DFT results

fluorite calcium fluoride (111) with a cubic barium oxide (100) overlayer was studied in r2SCAN+rVV10, where its work per unit area to separate the interface into two free surfaces equals 0.334 J/m^2, its smallest cross-interface atomic separation equals 2.31 angstrom and its interface dipole equals -0.856 eV.

Within r2SCAN, hafnium tantalum germanide (Hf$_2$TaGe$_6$) (space group C222) is found to have an average Bader volume of Hf of 14.0 Å³, an average Bader volume of Ta of 15.8 Å³ and an average Bader volume of Ge of 18.2 Å³.